First-principles data

DFT (r2SCAN) run on pseudo-hollandite TlCr₅S₈ finished: magnetic moment per formula unit = 0.00 μB
HSEsol run on Cu5AuGa2Al4O12 (P2/m) finished: net moment = 0.00 μB/formula unit
DFT (r2SCAN) run on monoclinic Ag₃InHfO₅ (No. 11) finished: M_tot = 0.00 μB per formula unit
HSE06+D3 run on rhombohedral CaLaPTe (No. 160) finished: magnetic moment per formula unit = 0.00 μB
hybrid DFT (HSE06) run on orthorhombic K₂PtS (No. 63) finished: magnetic moment per formula unit = 0.00 μB
DFT (r2SCAN) run on trigonal Hf₂Pb₂B (No. 164) finished: magnetic moment per formula unit = 0.00 μB
hybrid DFT (HSE06) run on tetragonal Sr₂MgRhO₆ (No. 87) (remark: not the ground state) finished: magnetic moment per formula unit = 3.0 μB
DFT (r2SCAN) run on CaAlSiO3N (Pnma) finished: magnetic moment = 0.00 μB/formula unit